{"formula": "TiZn", "sg": "P4/mmm", "xc": "PET-MAD-S 1.6 (machine-learned potential)", "unit cell volume (2 atoms) [Å³]": 30.35}
{"formula": "Ge2 Mo1 Zr2", "sg": "No. 127", "xc": "PBEsol", "unit cell volume [Å³]": 174.5, "number of formula units Z": 2}
{"formula": "Cs1 S3 U1", "sg": "No. 221", "xc": "r2SCAN+rVV10", "unit cell volume (5 atoms) [Å³]": 142.2}
{"formula": "Cu2 Ge1 Ni1 P4", "sg": "No. 14", "xc": "r2SCAN+rVV10", "unit cell volume (Z = 4) [Å³]": 470.7, "volume per atom [Å³]": 14.71}
{"formula": "Dy2 Ni4 Sn7 Tm2", "sg": "No. 139", "xc": "PBE", "volume of the unit cell [Å³]": 1233, "number of atoms in the cell": 60}
{"formula": "Ge1 Si3 Ta1 W1", "sg": "No. 38", "xc": "PBEsol", "unit cell volume [Å³]": 171.5, "number of atoms in the cell": 12}
{"formula": "Al1 As2 Ga1 Pd10", "sg": "No. 139", "xc": "BEEF-vdW", "unit cell volume [Å³]": 451.2, "number of atoms in the cell": 28}
{"formula": "Ga2 Y1 Zn2", "sg": "No. 139", "xc": "SevenNet-0 (machine-learned potential)", "unit-cell volume (10 atoms) [Å³]": 186.8}
{"formula": "orthorhombic La2CoO4", "sg": "No. 64", "xc": "PET-OMat-S (machine-learned potential)", "volume of the unit cell (Z = 4) [Å³]": 394.6, "volume per atom [Å³]": 14.09}
{"formula": "AlPS4", "sg": "I222", "xc": "r2SCAN+rVV10", "cell volume (Z = 2) [Å³]": 292.9}
{"formula": "C15 LuRh2", "sg": "No. 227", "xc": "PBE", "unit cell volume (Z = 8) [Å³]": 418.1}
{"formula": "Al2 Ca1 La5", "sg": "No. 38", "xc": "r2SCAN", "unit cell volume (16 atoms) [Å³]": 496.8}
{"formula": "Br6 K1 V1 W1", "sg": "No. 146", "xc": "r2SCAN+rVV10", "cell volume V (hexagonal axes, Z = 3) [Å³]": 779.5, "volume per atom [Å³]": 28.87}
{"formula": "Cu1 Fe2 Pd4 Pt1", "sg": "No. 65", "xc": "HSE06", "conventional cell volume (16 atoms) [Å³]": 227.9}
{"formula": "C12H10CuN12", "sg": "No. 2", "xc": "PET-OMat-S+D3(BJ) (machine-learned potential)", "cell volume (35 atoms) [Å³]": 380.5}
{"formula": "bcc Mo", "xc": "LAK", "unit cell volume [Å³]": 32.67, "number of atoms in the cell": 2, "volume per atom [Å³]": 16.33}
{"formula": "211 MAX phase Ta2AlC", "xc": "PET-OMAD-S (machine-learned potential)", "unit cell volume [Å³]": 113.1, "number of atoms in the cell": 8}
{"formula": "C2 N3 Nb5", "sg": "No. 187", "xc": "r2SCAN", "unit cell volume [Å³]": 111.1, "number of atoms in the cell": 10, "volume per atom [Å³]": 11.11}
{"formula": "PdAg3Au3In5", "sg": "P3m1", "xc": "N12", "volume of the unit cell [Å³]": 258.4, "number of formula units Z": 1}
{"formula": "Na2 O3 Sn2", "sg": "No. 155", "xc": "r2SCAN", "unit cell volume (hexagonal axes) [Å³]": 368.8, "number of atoms in the cell": 21, "volume per atom [Å³]": 17.56}
{"formula": "Mo3 Ta1 W2", "sg": "No. 10", "xc": "r2SCAN", "volume of the conventional unit cell [Å³]": 96.37, "number of atoms in the cell": 6, "volume per atom [Å³]": 16.06}
{"formula": "Au1 Ni1 Zn1", "sg": "No. 129", "xc": "r2SCAN+rVV10", "cell volume V [Å³]": 81.00, "number of formula units Z": 2}
{"formula": "Cu1 Mn1 O2", "sg": "No. 12", "xc": "CHGNet 0.3.0 (machine-learned potential)", "remark": "not the ground state", "unit cell volume [Å³]": 97.14, "number of atoms in the cell": 8}
{"formula": "K2 O12 Pu1 W3", "sg": "No. 166", "xc": "r2SCAN+U", "unit cell volume (hexagonal axes, 54 atoms) [Å³]": 877.5}
{"formula": "Al1 As1 B1 N1", "sg": "No. 38", "xc": "rev-vdW-DF2", "volume of the unit cell [Å³]": 132.0, "number of formula units Z": 2, "volume per atom [Å³]": 16.50}
{"formula": "TiMnFe4", "sg": "F-43m", "xc": "PET-OMat-S (machine-learned potential)", "volume of the conventional unit cell [Å³]": 296.6, "number of formula units Z": 4}
{"formula": "Na3Pt4Ga7", "sg": "Immm", "xc": "r2SCAN", "unit cell volume [Å³]": 507.4, "number of atoms in the cell": 28}
{"formula": "Nb4Co", "sg": "Fmmm", "xc": "r2SCAN", "unit cell volume (Z = 4) [Å³]": 328.2}
{"formula": "Pt7 Zr1", "sg": "No. 225", "xc": "MACE-MPA-0 (machine-learned potential)", "unit cell volume [Å³]": 520.8, "number of formula units Z": 4}
{"formula": "Ba2 Pb1 Sr1 Te4", "sg": "No. 10", "xc": "WC", "cell volume (Z = 1) [Å³]": 304.7, "volume per atom [Å³]": 38.09}
{"formula": "NdPd2Sn2", "sg": "I4/mmm", "xc": "PET-OMat-S (machine-learned potential)", "conventional cell volume (10 atoms) [Å³]": 230.7}
{"formula": "Cd3 In1 Rh2", "sg": "No. 69", "xc": "HSE06", "unit-cell volume [Å³]": 500.9, "number of formula units Z": 4, "volume per atom [Å³]": 20.87}